DFT results

Calculations on ScNi₅Al₇ (space group Imm2, No. 44) with r2SCAN yield a hyperbolic window width of 0.00 eV and an avg. Im ε_inter for λ from 800 to 2500 nm of 52.
Calculations on Rb2Pb2Te2S (space group C2/m) with r²SCAN+rVV10 yield an E_form of -0.79 eV/atom.
With r2SCAN, we obtain for Sr₇V₄Te₁₂O₄₁ (space group P1̄, No. 2) a ratio of bulk modulus to shear modulus of 1.71, a longitudinal wave speed cL of 3.82 km s⁻¹, a sound velocity vT (shear mode) of 2.19 km s⁻¹, an average sound velocity of 2.43 km s⁻¹, a Debye temp. of 288 K and an amorphous limit of the lattice thermal conductivity of 0.72 W m-1 K-1.
With WC, we obtain for HfSi₂GeO₈ (space group Cmmm, No. 65) a CBM effective mass of 0.43 m0.
With r2SCAN, we obtain for Mg₃Pd₃Ga₂ (space group Cmcm, No. 63) a nearest-neighbour Pd–Ga distance of 2.51 Å and a nearest-neighbour Mg–Pd distance of 2.62 Å.
Calculations on C12H12Cl2CoN2 (space group P-1) with r²SCAN+rVV10 yield an E_form of -0.15 eV/atom.
Calculations on BiMnInO₅ (space group Pbam, No. 55) with r²SCAN+U yield an E_form of -1.74 eV/atom.
With r2SCAN, we obtain for Ca₅Zn (space group P4/mmm, No. 123) an E_form of -0.07 eV/atom.
With r²SCAN+SOC, we obtain for positive charge carriers (holes) in BaZnS₂ (space group Pnma, No. 62) a 300 K Seebeck coefficient when doped to 1e+18 carriers per cubic centimeter of 526 uV/K, a 300 K Seebeck coefficient when doped to 1e+19 carriers per cubic centimeter of 330 uV/K, a 300 K Seebeck coefficient when doped to 1e+20 carriers per cubic centimeter of 152 uV/K and a 300 K Seebeck coefficient when doped to 1e+21 carriers per cubic centimeter of 40 uV/K.
Calculations on ω-Ta (space group P6/mmm, No. 191) with PET-OMat-S (machine-learned potential) yield a frequency of the lowest Γ-point optical mode (negative values denote imaginary frequencies) of -102.8 cm-1.
With r2SCAN, we obtain for Ti3Fe2In (space group P4/mmm) a compression modulus of 113 GPa.
With r2SCAN, we obtain for EuAmZr₂O₇ (space group Imma, No. 74) a total magnetic moment per atom of 1.09 Bohr magnetons per atom.
With r²SCAN+rVV10 shifted to the HSE06 gap, we obtain for BaLaCuTe₂Se (space group Cmcm, No. 63) a calculated E_onset − Eg of 0.64 eV, an absorption threshold for vertical transitions at α = 10 μm⁻¹ of 2.93 eV, a linear absorption coefficient (direct transitions, 589 nm) of 1.5 per μm and a photovoltaic efficiency limit of a 0.5 μm film from direct optical transitions of 14.3 %.
With r²SCAN+SOC, we obtain for electrons in CsH5P2O6 (space group C2/c) a 600 K Seebeck coefficient when doped to 1e+18 carriers per cubic centimeter of -674 uV/K, a 600 K Seebeck coefficient when doped to 1e+19 carriers per cubic centimeter of -476 uV/K, a 600 K Seebeck coefficient when doped to 1e+20 carriers per cubic centimeter of -282 uV/K and a 600 K Seebeck coefficient when doped to 1e+21 carriers per cubic centimeter of -108 uV/K.
With r2SCAN, we obtain for ZrMoB2 (space group Amm2) a mean Zr Bader volume of 12.2 Å³, a mean Mo Bader volume of 15.3 Å³ and a mean B Bader volume of 9.7 Å³.
With HSE06, we obtain for the Li interstitial (Liᵢ) in Ca₂Sn (space group Pnma, No. 62) a donor level (+/0) above Ev of 0.39 eV and a donor level (+/0) below Ec of 0.00 eV.
With r2SCAN, we obtain for Na3Ag2SbO6 (space group C2/m) a total magnetic moment per atom of 0.00 Bohr magnetons per atom.
Calculations on Pnma YScO₃ (100) on F4̄3m ScPtSb (110) with r²SCAN+rVV10 with HSE06 band edges yield a ΔEv (film relative to the substrate) of -3.51 eV and a ΔEc (film relative to the substrate) of 2.01 eV.
With r²SCAN+rVV10 with HSE06 band edges, we obtain for an I4₁md TaAs (103) contact on P2₁/c La₂SiO₅ (100) (remark: this method failed a lab check: a barrier's change between two metals on one substrate) a φBn of 2.42 eV and a φBp of 3.83 eV.
Calculations on holes in Na3P3O6N3H3·H2O (space group C2) with r²SCAN+SOC (remark: The holes are so heavy that they may hop rather than move in bands, which the calculation assumes) yield a largest ratio of power factor to scattering time at 300 K of 2.3 ×10¹⁰ W/(m K² s), a largest ratio of power factor to scattering time at 600 K of 2.2 ×10¹⁰ W/(m K² s) and a largest ratio of power factor to scattering time at 900 K of 2.4 ×10¹⁰ W/(m K² s).
Calculations on Zr₂CuGe (space group P4/mmm, No. 123) (on the lattice of Ti2CuGe) with LDA (remark: doubtful) yield an average Fermi velocity of 3.607 10⁵ m/s.
With r²SCAN with HSE06 band edges, we obtain for a Li-for-Zn substitution (Li_{Zn}) in ilmenite-type ZnSnO₃ (in the growth that favours it most) (remark: further charges may be stable) a ΔHf (EF = E_VBM + Eg/2) of 1.22 eV.
With r2SCAN, we obtain for SrRh₆SiAs₃ (space group P6̄m2, No. 187) a superconducting gap Δ of 0.024 meV, a London penetration length of 68 nm, a coherence length in the superconducting state of 2400 nm, an electronic heat capacity coefficient renormalised by electron-phonon coupling of 17 mJ/(K² mol of formula units), an electronic density of states N(EF) for both spin directions of 0.47 per eV per atom and an unscreened plasma frequency of 3.4 eV.
Calculations on Nb2Se3 on 6H-SiC(0001) with r2SCAN yield an interface energy per unit area of 2.03 J m-2.
Calculations on Y3Pt2Hg3 (space group P-62m) with SevenNet-0 (machine-learned potential) yield an elastic stiffness coefficient c44 of 23.24 GPa, a Hill-averaged Poisson ratio of 0.379, a vL (polycrystal) of 3.077 km s⁻¹, a shear sound speed (polycrystalline) of 1.360 km s⁻¹ and a θD from the mean sound velocity of 159.5 K.
Calculations on NiIr₄CuGa₂ (space group P4/mmm, No. 123) with r2SCAN yield a L* (CIELAB colour) of 79, a CIE 1976 a* coordinate of -1, a CIE b* of 2 and a chroma C* of 2.
Calculations on C₁₀H₄Br₄N₂ (space group P1̄, No. 2) with r²SCAN+rVV10 yield an effective mass of electrons at an angle of 6° to the crystallographic a axis of 4.3 m0, an electron effective mass at 10° from c* of 13 m0 and a me* at 4° from the (010) plane normal of 17 m0.
With r2SCAN, we obtain for a neutral Mg-on-Zn antisite defect (Mg_{Zn}) (site 1 of 2) in MgCdZnO₃ (space group P2/m, No. 10) (24-atom cell, from the pure elements) a defect formation enthalpy ΔHf of -2.79 eV.
With r2SCAN, we obtain for Mg₃Pt₃Ga₂ (space group P6₃/mcm, No. 193) a V/N of 16.6 Å³ per atom.
Calculations on Zr₂ZnB₂ (space group Cmmm, No. 65) with r2SCAN yield a 44 component of the elastic stiffness tensor in Voigt notation of 145 GPa, a 55 component of the elastic stiffness tensor in Voigt notation of 183 GPa and a 66 component of the elastic stiffness tensor in Voigt notation of 139 GPa.
Calculations on NdMg₂Ag (space group Fm3̄m, No. 225) with r2SCAN yield a reflectivity for light of wavelength 450 nm of 52 %, a reflectivity for light of wavelength 550 nm of 52 %, a reflectivity for light of wavelength 633 nm of 43 % and a reflectivity for light of wavelength 650 nm of 44 %.
Calculations on Hf₂Ti₂Al₃ (space group P6/mmm, No. 191) (-1.5% uniaxial strain along [1-100]) with r2SCAN yield a cell parameter a of 5.187 Å, a c lattice constant of 5.174 Å, a theoretical density of 7.290 g/cc, an average nearest-neighbor distance of 2.656 Å, a d_min(Al–first shell) of 2.593 Å and a maximum distance from Al to its first-shell neighbors of 2.993 Å.